DFT results

At the HSE level, InPO4 (I-4) shows a unit cell volume of 217.1 Å³ and a number of formula units Z of 2. At the GGA-PBEsol level, cubic Eu$_{3}$Sb$_{5}$O$_{12}$ (I$\bar{4}$3m) shows a unit-cell volume of 1272 Å³ and a number of formula units Z of 4. At the r²SCAN level, hexagonal molybdenum nitride (MoN$_{2}$) (P$\bar{6}$m2) shows a volume of the unit cell (Z = 1) of 28.35 Å³ and a volume per atom of 9.450 Å³. According to r²SCAN, Be2ZnSe3 (Cc) has a cell volume (Z = 4) of 453.4 Å³. According to PET-MAD-S 1.6 (machine-learned potential), ferroelectric NaNO$_{2}$ has a unit-cell volume of 104.1 Å³, a number of atoms in the cell of 8 and a volume per atom of 13.01 Å³. According to r²SCAN, orthorhombic-I ZrO$_{2}$ has a unit cell volume of 271.2 Å³ and a number of atoms in the cell of 24. At the GGA-PBEsol level, rhombohedral calcium gold antimonide (CaAu$_{4}$Sb$_{2}$) (R$\bar{3}$m) shows a conventional cell volume (hexagonal axes, 21 atoms) of 451.5 Å³ and a volume per atom of 21.50 Å³. According to GGA-PBEsol, Hf2N2O (I4/mmm) has a unit-cell volume (10 atoms) of 171.2 Å³ and a volume per atom of 17.12 Å³. At the r²SCAN level, HfTiTc (Cmcm) shows a volume of the conventional unit cell (Z = 4) of 208.4 Å³. At the GGA-PBE level, rhombohedral Ta-Mo-Co compound Ta$_{2}$MoCo$_{3}$ (R$\bar{3}$m) shows a unit cell volume (hexagonal axes, Z = 3) of 248.0 Å³ and a volume per atom of 13.78 Å³. According to GGA-PBE, Ga3AlO6 (Cm) has a conventional cell volume of 214.3 Å³, a number of formula units Z of 2 and a volume per atom of 10.71 Å³. At the rigid-ion Morse (force field) level, cubic ordered Mg$_{0.5}$Zn$_{0.5}$Al$_{2}$O$_{4}$ (F$\bar{4}$3m) shows a volume of the unit cell of 523.9 Å³ and a number of atoms in the cell of 56. At the GGA-PBEsol level, zinc blende SrO (F$\bar{4}$3m) (remark: doubtful: two programs disagree under PBEsol) shows a unit cell volume (8 atoms) of 171.3 Å³ and a volume per atom of 21.41 Å³. At the PET-OMat-S (machine-learned potential) level, tetragonal lead tin sulfide (PbSn$_{4}$S$_{5}$) (I4/mmm) shows a conventional cell volume (Z = 2) of 508.8 Å³. At the HSE level, monoclinic barium strontium calcium sulfide (Ba$_{2}$SrCaS$_{4}$) (P2/m) shows a volume of the conventional unit cell of 231.8 Å³, a number of formula units Z of 1 and a volume per atom of 28.98 Å³. According to GGA-PBEsol, vacancy-ordered double perovskite Rb2SnCl6 (Fm-3m) has a unit cell volume of 1027 Å³ and a number of atoms in the cell of 36. At the r²SCAN level, tetragonal Be$_{4}$ZnS$_{2}$Se$_{3}$ (I$\bar{4}$m2) shows a cell volume (20 atoms) of 342.0 Å³. At the r2SCAN+U+rVV10 level, O1-NiO2 (P-3m1) shows a unit cell volume (3 atoms) of 28.89 Å³ and a volume per atom of 9.630 Å³. At the GGA-PBEsol level, Cd2SeS (Cm) shows a unit cell volume of 632.5 Å³, a number of atoms in the cell of 24 and a volume per atom of 26.36 Å³. At the PET-OMAD-S (machine-learned potential) level, orthorhombic Ru-Ir-Ag compound Ru$_{2}$IrAg (Pmmm) shows a unit cell volume (Z = 1) of 57.18 Å³. According to PET-OMat-S (machine-learned potential), trigonal Sn$_{3}$SiGe$_{2}$C$_{2}$ (P3m1) has a cell volume of 164.5 Å³ and a number of formula units Z of 1. At the r²SCAN level, orthorhombic Sr-Au compound Sr$_{3}$Au$_{5}$ (Cmcm) shows a cell volume V of 841.9 Å³ and a number of atoms in the cell of 32. According to MACE-MPA-0+D3(BJ) (machine-learned potential), tetragonal rubidium zirconium chloride (Rb$_{2}$ZrCl$_{6}$) (I4/m) has a cell volume V (18 atoms) of 535.8 Å³. At the r²SCAN level, cubic TlI shows a unit-cell volume (Z = 1) of 76.35 Å³. At the r²SCAN level, Ge (R-3c) shows a unit cell volume (hexagonal axes, 36 atoms) of 750.2 Å³ and a volume per atom of 20.84 Å³. At the SevenNet-0 (machine-learned potential) level, orthorhombic ZrHf$_{2}$CN$_{2}$ (Imm2) shows a unit cell volume (Z = 2) of 146.4 Å³ and a volume per atom of 12.20 Å³. According to rev-vdW-DF2, rhombohedral strontium titanium oxide (SrTiO$_{3}$) (R3m) has a conventional cell volume (hexagonal axes, 15 atoms) of 182.5 Å³ and a volume per atom of 12.17 Å³. At the r2SCAN+rVV10 level, orthorhombic cesium zirconium selenide (Cs$_{2}$ZrSe$_{3}$) (Cmcm) shows a volume of the conventional unit cell of 883.4 Å³ and a number of formula units Z of 4. According to PET-MAD-S 1.6 (machine-learned potential), Au2Ag7Sn3 (Amm2) has a unit-cell volume of 468.2 Å³ and a number of atoms in the cell of 24. According to r2SCAN+rVV10, C18H16O5S (P-1) has a conventional cell volume of 742.4 Å³ and a number of atoms in the cell of 80. At the SCAN level, trigonal In-Ga-Bi compound InGaBi$_{2}$ (P3m1) shows a cell volume of 138.5 Å³, a number of formula units Z of 1 and a volume per atom of 34.62 Å³. At the GGA-PBE level, alpha-Sn (Fd-3m) shows a volume of the unit cell of 294.9 Å³ and a number of atoms in the cell of 8.